monoclinic Pb<sub>3</sub>Te<sub>4</sub> (space group C2/m) by DFT-HSE06 → unit cell volume (14 atoms) 510.8 Å³
triclinic Si<sub>2</sub>I<sub>5</sub> (space group P-1) by r2SCAN+D4 → volume of the conventional unit cell 575.0 Å³, number of formula units Z 2
trigonal W<sub>2</sub>Si<sub>3</sub>C<sub>5</sub> (space group P3m1) by DFT-PBEsol → unit cell volume 113.0 Å³, number of formula units Z 1, volume per atom 11.30 Å³
tetragonal ZnCuO<sub>2</sub> (space group P4mm) by rev-vdW-DF2 → unit cell volume (Z = 1) 48.37 Å³
In3Ga3PSb5 (space group Pmm2) by DFT-PBEsol → volume of the conventional unit cell 284.7 Å³, number of atoms in the cell 12
monoclinic MgCd<sub>4</sub>Se<sub>5</sub> (space group Cm) by TPSS → unit cell volume 582.5 Å³, number of atoms in the cell 20, volume per atom 29.13 Å³
trigonal Mn<sub>3</sub>Al<sub>2</sub>Sn (space group P-3m1) by DFT-HSE06 (remark: doubtful: it relaxed to a cell whose proportions differ from the given one's by over 8%) → conventional cell volume (Z = 1) 108.1 Å³
EuCo2Si2 (space group I4/mmm) by HSE12 → cell volume (10 atoms) 156.9 Å³
tetragonal caesium selenide (space group P4<sub>2</sub>/mnm) by rev-vdW-DF2 → conventional cell volume 355.4 Å³, number of atoms in the cell 6, volume per atom 59.24 Å³
Ba3W6P7 (space group Amm2) by DFT-r2SCAN → unit-cell volume 780.8 Å³, number of formula units Z 2
rhombohedral CdGaAsS (space group R3m) by PET-MAD-S 1.6 (machine-learned potential) → unit-cell volume (hexagonal axes) 288.1 Å³, number of atoms in the cell 12
rhombohedral LiErS<sub>2</sub> (space group R-3m) by rev-vdW-DF2 → unit-cell volume (hexagonal axes, 24 atoms) 473.5 Å³
tetragonal ZrIr<sub>2</sub>Ga (space group P4/mmm) by DFT (LDA) → volume of the conventional unit cell 60.89 Å³, number of atoms in the cell 4, volume per atom 15.22 Å³
trigonal Zn<sub>3</sub>STe<sub>2</sub> (space group P3m1) by MACE-MPA-0 (machine-learned potential) → unit cell volume (Z = 1) 159.6 Å³, volume per atom 26.60 Å³
rhombohedral TiSn<sub>3</sub>S<sub>4</sub>TeSe<sub>3</sub> (space group R3m) by DFT-PBEsol → unit cell volume (hexagonal axes) 882.6 Å³, number of formula units Z 3, volume per atom 24.52 Å³
orthorhombic AgAl<sub>3</sub> (space group Pmmn) by DFT (LDA) → cell volume (8 atoms) 126.4 Å³
Sr₃Mg₃SeTeS₄ (space group C2, No. 5) by DFT-r2SCAN → unit cell volume (Z = 4) 1173 Å³, volume per atom 24.44 Å³
Au5In (space group P-62m) by DFT-PBEsol → cell volume 105.3 Å³, number of atoms in the cell 6
HfB2O5 (space group I4/mcm) by DFT-r2SCAN → cell volume V (Z = 4) 319.4 Å³, volume per atom 9.980 Å³
rhombohedral VInGa<sub>3</sub> (space group R-3m) by MACE-MPA-0 (machine-learned potential) → unit cell volume (hexagonal axes, Z = 3) 308.6 Å³
orthorhombic HfNb<sub>2</sub>TaC<sub>4</sub> (space group Pmm2) by DFT-PBEsol → unit-cell volume (8 atoms) 90.08 Å³
trigonal CdZn<sub>5</sub>SeTe<sub>5</sub> (space group P3m1) by r2SCAN+D3(BJ) → unit cell volume 337.3 Å³, number of formula units Z 1, volume per atom 28.11 Å³
monoclinic SrSi<sub>4</sub>O<sub>9</sub> (space group C2/m) by DFT-r2SCAN → conventional cell volume 763.8 Å³, number of formula units Z 4
monoclinic Mg<sub>2</sub>Cd<sub>6</sub>Se<sub>4</sub>Te<sub>3</sub>S (space group Cm) by DFT-PBEsol → unit-cell volume (32 atoms) 938.0 Å³, volume per atom 29.31 Å³